Simulation summary

Compound, Space group, System, Theory, Surface energy [J/m2]
PdSe, P42/mbc, (110) surface, r2SCAN, 0.77